First-principles data

* RbLiHfS3 in Cmcm, Hf on Li's site: r2SCAN with HSE06 band edges no. of unpaired electrons for defect charge +3 0.00, no. of unpaired electrons for defect charge +2 1, no. of unpaired electrons for defect charge +1 0.00
* Bi2ZrO5 in Pnma: r2SCAN average Bader volume per Bi atom 16.7 Å3, average Bader volume per Zr atom 10.2 Å3, average Bader volume per O atom 12.7 Å3
* MgCd2ZnO4 in Imma, conduction electrons: r2SCAN+SOC (remark: The undoped crystal's own electrons and holes change the coefficient by 10 μV/K or more up to 10¹⁸ per cm³ at 900 K, and the second set's often at heavier doping and lower temperature too. Those values hang on the gap, and on giving electrons and holes the same relaxation time. r2SCAN usually makes a gap too narrow. HSE06 gives these bands a gap of 1.92 eV) Seebeck coefficient (1e+18 cm⁻³ doping, 900 K) -420 μV/K, Seebeck coefficient (1e+19 cm⁻³ doping, 900 K) -244 μV/K, Seebeck coefficient (1e+20 cm⁻³ doping, 900 K) -90 μV/K
* HgGaAlS4 in I-4: HSE06 computed band gap 3.0 eV
* ordered BeTe0.6Se0.4 in I-4m2, native Be interstitial, optimal growth conditions for forming the defect: r2SCAN with HSE06 band edges (remark: further charges may be stable) formation energy at the VBM for charge state +2 0.94 eV, formation energy at the VBM for charge state +1 2.24 eV, formation energy at the VBM for charge state 0 4.31 eV
* feldspar-type SrGa2Si2O8, at 300 kelvin: r2SCAN single-grain lattice thermal conductivity κ_l (a axis, 100 nm grain) 1.1 W/mK, lattice contribution to the thermal conductivity along b within one grain of size 100 nm 0.99 W/mK, intragrain lattice thermal conductivity along c for a grain size of 100 nm 0.96 W/mK
* Ba(AsF6)2 in P1, conduction electrons: r2SCAN+SOC Seebeck coefficient (1e+18 cm⁻³ doping, 300 K) -488 μV/K, Seebeck coefficient (1e+19 cm⁻³ doping, 300 K) -292 μV/K, Seebeck coefficient (1e+20 cm⁻³ doping, 300 K) -120 μV/K, Seebeck coefficient (1e+21 cm⁻³ doping, 300 K) -24 μV/K
* KBeScF6 in P21/m: r2SCAN average Bader volume per K atom 17.6 Å3, average Bader volume per Be atom 1.3 Å3, average Bader volume per Sc atom 8.0 Å3, average Bader volume per F atom 13.2 Å3
* TiNbC2 in Pmm2: MS-PBEl electronic density of states near the Fermi level (within about 0.2 eV) 0.775 states/eV per atom, mean magnitude of the group velocity on the Fermi surface 2.784 10⁵ m/s
* C7H13InO2 in P-1: r2SCAN+rVV10 In-site V_zz -45.9 ×10²¹ V/m², EFG asymmetry (In) 0.33, magnitude of the In quadrupole coupling constant 856 MHz, highest-frequency In NQR line 141 MHz
* Mg3HgSSe3 in Pm: PBEsol average bond length from Mg to its 4 closest atoms 2.545 Å
* Im-3m Ta(100) on Fm-3m TbN(100): r2SCAN+rVV10 with HSE06 band edges (remark: this method failed a lab check: a barrier's change between two metals on one substrate; 4f levels left out) electron barrier height -0.296 eV, hole barrier height 1.03 eV
* Sr2CaTi3O9 in Fmm2: r2SCAN average Bader volume per Sr atom 15.1 Å3, average Bader volume per Ca atom 12.0 Å3, average Bader volume per Ti atom 6.7 Å3, average Bader volume per O atom 12.6 Å3
* Ga2Al4O9 in C2/m, temperature: 300, grain: 20: r2SCAN lattice thermal conductivity along [001] at 300 K obtained by solving the BTE with r2SCAN force constants 20.76 W/mK
* NaS2 in I-42d, Se on S's site, site 16e at 0.03 0.25 0.3, in the growth that favours it most: r2SCAN with HSE06 band edges (remark: further charges may be stable) formation energy for E_F in the middle of the band gap 0.11 eV
* CrSn(PO4)2 in P21/m, (010) surface, ending in 2 O over CrSnP2O4, from the bulk band edges: r2SCAN+U conduction band minimum below the vacuum level 5.2 eV